Computed values

* ScRh4PdGa2 (P4/mmm): DFT (r2SCAN) energy above hull 80 meV/atom, cohesive energy 5.11 eV/atom, states at Fermi level 0.75 per eV per atom, unenhanced Sommerfeld coefficient 14.08 mJ/(mol K²), density 10.09 g/cm³
* Zr3MoAl8 (R3m, no. 160): DFT (r2SCAN) energy above hull 92 meV/atom, cohesive energy 4.74 eV/atom, states at Fermi level 0.36 per eV per atom, unenhanced Sommerfeld coefficient 10.1 mJ/(mol K²), density 4.82 g/cm³
* Zr3Ga4 (Cmcm, no. 63): DFT (r2SCAN) energy above hull 45 meV/atom, cohesive energy 4.71 eV/atom, states at Fermi level 0.49 per eV per atom, unenhanced Sommerfeld coefficient 8.05 mJ/(mol K²), density 7.10 g/cm³
* Mn3Ga (P4mm, no. 99): DFT (r2SCAN) energy above hull 47 meV/atom, cohesive energy 3.26 eV/atom, states at Fermi level 0.73 per eV per atom, unenhanced Sommerfeld coefficient 6.92 mJ/(mol K²), density 6.83 g/cm³ [expt.: Mn3Ga (tetragonal DO22, I4/mmm): Sommerfeld coefficient = 19 mJ/(mol K²) (polycrystal, fit below 5 K, low-temperature specific heat); Mn3Ga (tetragonal, I4/mmm): density = 7184 kg/m³ (300 K, from X-ray cell)]
* In5Ga5Sn (P-6m2): DFT (r2SCAN) energy above hull 103 meV/atom, cohesive energy 2.57 eV/atom, states at Fermi level 0.43 per eV per atom, unenhanced Sommerfeld coefficient 11.2 mJ/(mol K²), density 6.76 g/cm³, formation energy with spin-orbit coupling 0.105 eV/atom
* Sc6MgAl (P4/mmm): DFT (r2SCAN) energy above hull 48 meV/atom, cohesive energy 3.79 eV/atom, states at Fermi level 1.00 per eV per atom, unenhanced Sommerfeld coefficient 18.88 mJ/(mol K²), density 2.88 g/cm³
* LuSc2Pd4Si4 (Immm, no. 71): DFT (r2SCAN) energy above hull 0.0 meV/atom, cohesive energy 5.29 eV/atom, states at Fermi level 0.46 per eV per atom, unenhanced Sommerfeld coefficient 12.0 mJ/(mol K²), density 7.40 g/cm³
* InCrTe3 (P2_1/m, no. 11): r2SCAN+rVV10 energy above hull 66 meV/atom, cohesive energy 3.15 eV/atom, states at Fermi level 0.16 per eV per atom, unenhanced Sommerfeld coefficient 1.90 mJ/(mol K²), density 6.26 g/cm³, formation energy with spin-orbit coupling -0.367 eV/atom